Calculated properties

crystal, symmetry, case, theory, result
Sr2Au4SnGe3, P-4m2, -, r²SCAN, average Sr Bader charge 1.45 e; average Au Bader charge -0.87 e; average Sn Bader charge 0.38 e; average Ge Bader charge 0.07 e
HfSc2PdCu2Zn3, Amm2, -0.75% (001) biaxial strain, r²SCAN, longest Sc bond length in the first coordination shell 3.375 Å; relative change in the (001) interplanar spacing 0.673 %
Ca2NiPd4As3, P-4m2, -, r²SCAN, ωp 3.36 eV; rms Fermi velocity ⟨v_F²⟩^(1/2) 3.76 ×10⁵ m/s; resistivity–mean free path product (ρλ) 17.5 ×10⁻¹⁶ Ω m²; lowest Drude plasma frequency 2.23 eV; largest intraband plasma frequency 3.80 eV; ρ0λ along the best axis 14.3 ×10⁻¹⁶ Ω m²
Cu3Sn4, R-3m, tin-119 Mössbauer spectra, r²SCAN, site-averaged isomer shift δIS (CaSnO3 or SnO2 reference) 2.26 mm/s